When Zr₂MnPt in P4/mmm is calculated with r²SCAN, the shear modulus is 43.2 GPa, the Young's modulus is 116 GPa, the Poisson ratio is 0.34, the density is 9.66 g/cm³, the hydrostatic bulk modulus is 120 GPa and the universal anisotropy index is 0.16.

When a nanosheet of BiSe₂ in C2/m (layer count 3) is calculated with HSE06+D3, the cleavage energy is 0.4 J/m².

When Cu₂GeS₃ in Imm2 (-2.25% uniaxial strain parallel to [010]) is calculated with HSEsol, the lowest optical phonon at the zone centre (negative if imaginary) is 70.13 cm⁻¹.

We ran r2SCAN + spin-orbit coupling on Cs4Cd2PbSn in Amm2 and found that its r2SCAN gap with the coupling is 0.45 eV.